Computed values

[r²SCAN] cadmium sulfate (CdSO4) [Cmcm, #63]: second-order elastic constant C11 = 155 GPa, second-order elastic constant C12 = 39.8 GPa, second-order elastic constant C13 = 69.4 GPa, second-order elastic constant C22 = 72.4 GPa, second-order elastic constant C23 = 33.8 GPa, second-order elastic constant C33 = 99.7 GPa
[r2SCAN+SOC] Ba3MgSi2O8 [P-3, #147], electrons as charge carriers: Seebeck coefficient (1e+18 cm⁻³ doping, 300 K) = -578 uV/K, Seebeck coefficient (1e+19 cm⁻³ doping, 300 K) = -381 uV/K, Seebeck coefficient (1e+20 cm⁻³ doping, 300 K) = -194 uV/K, Seebeck coefficient (1e+21 cm⁻³ doping, 300 K) = -61 uV/K
[r²SCAN] MgHg2Te3 [Imm2, #44], under an applied pressure of 2 GPa: lowest q = 0 optical phonon frequency ν_opt (minus sign if imaginary) = 18.15 cm^-1
[PBEsol] Cu2Al [P21/m, #11]: average of the 12 shortest interatomic distances from the Cu site = 2.627 Å
[r²SCAN] aluminum selenide (Al2Se3) [Cc, #9]: second-order elastic constant C44 = 23.1 GPa, second-order elastic constant C55 = 22.0 GPa, second-order elastic constant C66 = 20.5 GPa, second-order elastic constant C15 = -3.2 GPa, second-order elastic constant C25 = -0.9 GPa, second-order elastic constant C35 = -5.4 GPa
[r2SCAN+rVV10 with HSE06 band edges] P-43m Cu3VSe4(110) covered by C2/c Y2MoO6(010): VBM of Y2MoO6 relative to Cu3VSe4 = -2.62 eV, CBM of Y2MoO6 relative to Cu3VSe4 = -0.98 eV
[PBEsol] Ba2Au2Sn [Immm]: lowest q = 0 optical phonon frequency ν_opt (minus sign if imaginary) = 51.65 cm^-1
[r²SCAN] Pd2Zn5 [C2/c]: ρ × λ (worst axis) = 13.5 ×10⁻¹⁶ Ω m²